According to r2SCAN+U+rVV10, schafarzikite-type NiSb2O4 has a density of 5.86 g/cm^3 and an energy above the convex hull of competing phases of -24 meV per atom. At the r2SCAN level, TaMo2N4 [Pmma] shows a density of 9.18 g/cm^3, a cohesive energy of the solid of 6.21 eV atom⁻¹ and a DOS at EF of 0.174 per eV per atom. According to r2SCAN, AlIn2N3 [Cmc2_1, orthorhombic] has a density of 6.05 g/cm^3, an energy above the convex hull of competing phases of 44 meV per atom and a cohesive energy of the solid of 4.36 eV atom⁻¹. At the r2SCAN level, Mo7Nb9 [Pm-3m, cubic] shows a density of 9.30 g/cm^3, an energy above the convex hull of competing phases of 11 meV per atom, a cohesive energy of the solid of 6.19 eV atom⁻¹ and a DOS at EF of 0.61 per eV per atom. At the r2SCAN level, TiFe40Zn7 [Cm] shows a density of 7.84 g/cm^3, an energy above the convex hull of competing phases of 16 meV per atom, a cohesive energy of the solid of 4.21 eV atom⁻¹ and a DOS at EF of 0.61 per eV per atom. According to r2SCAN+rVV10, non-crystalline Al–Hf–La–Ti–O (20.8 at.% Al, 6.8 at.% Hf, 6 at.% La, 4.2 at.% Ti and 62.2 at.% O) (remark: a learned potential made the glass) has a density of 5.23 g/cm^3. According to r2SCAN, B2Ga2Al3As7 [R3m, rhombohedral] has a density of 4.481 g/cm^3, a ⟨dNN⟩ of 2.293 Å, a lattice constant a of 3.842 Å, a lattice parameter c of 66.66 Å and an average B-site bond length (4 nearest neighbors) of 2.253 Å. At the PBEsol level, ordered Ti0.25Zr0.75N [Pmmm, orthorhombic] shows a density of 6.976 g/cm^3, a ⟨dNN⟩ of 2.212 Å, a lattice constant a of 3.162 Å, a cell length b of 4.488 Å, a lattice parameter c of 6.333 Å and an average Ti-site bond length (6 nearest neighbors) of 2.206 Å.